| formula | space group | functional | field gradient Vzz (La) [×10²¹ V/m²] | field gradient's asymmetry (La) | quadrupole coupling size (La) [MHz] | highest NQR line (La) [MHz] | field gradient Vzz (Te) [×10²¹ V/m²] | field gradient's asymmetry (Te) |
|---|---|---|---|---|---|---|---|---|
| Tl3LaTe2O9 | P63/mmc | r²SCAN | 2.66 | 0.00 | 13.2 | 2.83 | 2.78 | 0.00 |